At the LDA level, tetragonal RhCu (P4/mmm) shows a resistivity times mean free path, ρλ (mean over directions) of 4.319 10⁻¹⁶ Ω m², a resistivity times mean free path, ρλ (in the basal plane) of 3.937 10⁻¹⁶ Ω m² and a resistivity times mean free path, ρλ (along c) of 5.363 10⁻¹⁶ Ω m².
At the GGA-PBEsol level, Hf2MoPd (P4/mmm) shows a resistivity times mean free path, ρλ (mean over directions) of 11.62 10⁻¹⁶ Ω m², a resistivity times mean free path, ρλ (in the basal plane) of 10.13 10⁻¹⁶ Ω m², a resistivity times mean free path, ρλ (along c) of 16.46 10⁻¹⁶ Ω m², a Poisson's ratio (Hill average) of 0.331, a longitudinal speed of sound in a polycrystal of 4.413 km/s and a transverse speed of sound in a polycrystal of 2.221 km/s.
According to GGA-PBEsol, tetragonal WRh (P4/mmm) has a resistivity times mean free path, ρλ (mean over directions) of 7.628 10⁻¹⁶ Ω m², a resistivity times mean free path, ρλ (in the basal plane) of 7.280 10⁻¹⁶ Ω m², a resistivity times mean free path, ρλ (along c) of 8.435 10⁻¹⁶ Ω m², a Poisson's ratio (Hill average) of 0.274, a longitudinal speed of sound in a polycrystal of 5.781 km/s and a transverse speed of sound in a polycrystal of 3.225 km/s.
At the GGA-PBEsol level, tetragonal La₂AuSb (P4/mmm) shows a resistivity times mean free path, ρλ (mean over directions) of 17.28 10⁻¹⁶ Ω m², a resistivity times mean free path, ρλ (in the basal plane) of 17.32 10⁻¹⁶ Ω m², a resistivity times mean free path, ρλ (along c) of 17.20 10⁻¹⁶ Ω m², a Poisson's ratio (Hill average) of 0.352, a longitudinal speed of sound in a polycrystal of 3.306 km/s and a transverse speed of sound in a polycrystal of 1.581 km/s.